First-principles data

r2SCAN+rVV10 shifted to the HSE06 gap run on SnRb₄SiSe₆ (P1) finished: refractive index n at 9° from [100] (λ = 589 nm) = 2.07, refractive index at 589 nm at 39° to the c axis = 2.22, index of refraction at 589 nm along a principal axis tilted 44° from b = 2.22
a learned potential run on Si–La–Al–O glass (16.8 at.% Si, 15.8 at.% La, 4 at.% Al and 63.4 at.% O) finished: mass per unit volume = 4.285 g/cm^3, atomic number density ρ_0 = 68.195 atoms/nm³, average coordination number of the cations = 5.400
r²SCAN run on Sn₂Mg₂Y (P4/mmm) finished: plasma frequency ω_p = 4.72 eV, root-mean-square Fermi velocity = 7.89 ×10⁵ m/s, resistivity–mean free path product (ρλ) = 18.9 ×10⁻¹⁶ Ω m², minimum plasma frequency = 3.91 eV, ħω_p (max) = 6.02 eV, ρλ product along the best axis = 13.2 ×10⁻¹⁶ Ω m²
M08-SO run on MgMnC2O6 (R-3), -1.5% biaxial strain in the (10-10) plane, other dimensions held finished: calculated energy gap = 9.1 eV
r²SCAN run on AuK₅O₂S (P4/mmm) finished: lowest zone-centre optic mode frequency (negative when imaginary) = 51.57 cm-1
r²SCAN run on CaCO3 (P321) finished: elastic modulus c11 = 152 GPa, elastic modulus c12 = 66.8 GPa, elastic modulus c13 = 58.8 GPa, elastic modulus c33 = 96.7 GPa, elastic modulus c44 = 24.2 GPa, elastic modulus c14 = 18.2 GPa
r2SCAN + SOC run on C₁₄H₁₀IN (Cc) finished: VB spin splitting = 3 meV, spin splitting of the conduction band = 4 meV
PET-OMat-S (machine-learned potential) run on ordered PbS₀.₂Te₀.₈ (R-3m), (11-20)-plane biaxial strain: +2.25% finished: strain energy per atom = 6.609 meV per atom, average in-plane stress (tensile positive) = 1.321 GPa